First-principles data

[r2SCAN+rVV10] S4 Te2 W3 (P3m1, No. 156): 3p orbital population per S atom (occupied states) = 4.3, sulfur 3p band centre (filled states only, valence band top at zero) = -4.91 eV
[r²SCAN] Ni3AlGe (P-1): 3d orbital population per Ni atom (occupied states) = 8.9, occupied Ni 3d band centre relative to EF = -2.11 eV, 3p orbital population per Al atom (occupied states) = 2.4, occupied Al 3p band centre relative to EF = -4.67 eV, 4s orbital population per Ge atom (occupied states) = 1.4, occupied Ge 4s band centre relative to EF = -9.83 eV
[r2SCAN+U] TlSr2PuBr8 (P2/m): 6s orbital population per Tl atom (occupied states) = 2.0, thallium 6s band centre (filled states only, valence band top at zero) = -3.36 eV, 6p orbital population per Tl atom (occupied states) = 0.8, 6d orbital population per Pu atom (occupied states) = 1.8, 5f orbital population per Pu atom (occupied states) = 5.2, plutonium 5f band centre (filled states only, valence band top at zero) = -0.79 eV
[r²SCAN] Ag1 Ga3 Pt4 Sr2 (P4̄m2, No. 115): 5d orbital population per Pt atom (occupied states) = 9.1, occupied Pt 5d band centre relative to EF = -3.39 eV, 4d orbital population per Ag atom (occupied states) = 9.8, occupied Ag 4d band centre relative to EF = -4.91 eV, 4s orbital population per Ga atom (occupied states) = 1.4, occupied Ga 4s band centre relative to EF = -6.71 eV
[r2SCAN+rVV10] Na2Sr3CeS6 (C2/m): 5d orbital population per Ce atom (occupied states) = 2.1, 4f orbital population per Ce atom (occupied states) = 1.0, cerium 4f band centre (filled states only, valence band top at zero) = -0.52 eV, 3p orbital population per S atom (occupied states) = 5.1, sulfur 3p band centre (filled states only, valence band top at zero) = -1.00 eV
[r²SCAN] Ga2 O7 Pt2 (Fd3̄m, No. 227): 5d orbital population per Pt atom (occupied states) = 7.6, platinum 5d band centre (filled states only, valence band top at zero) = -3.31 eV, 4s orbital population per Ga atom (occupied states) = 0.7, gallium 4s band centre (filled states only, valence band top at zero) = -5.34 eV, 4p orbital population per Ga atom (occupied states) = 0.7, gallium 4p band centre (filled states only, valence band top at zero) = -3.60 eV
[r2SCAN+U+rVV10] Cl8 Co2 Rb1 Rh1 (R3̄, No. 148): 3p orbital population per Cl atom (occupied states) = 5.5, chlorine 3p band centre (filled states only, valence band top at zero) = -2.45 eV
[r²SCAN] Ir3 Zn5 (I4/mmm, No. 139): 5d orbital population per Ir atom (occupied states) = 8.5, occupied Ir 5d band centre relative to EF = -2.57 eV, 3d orbital population per Zn atom (occupied states) = 10, occupied Zn 3d band centre relative to EF = -7.43 eV